crystal	space group	system	method	strain normal to the (11-20) plane [%]
hexagonal Hf$_3$Zr$_3$PtSb$_2$	P$\bar{6}$2m	(11$\bar{2}$0) plane strained biaxially by +0.5%	r2SCAN	-0.392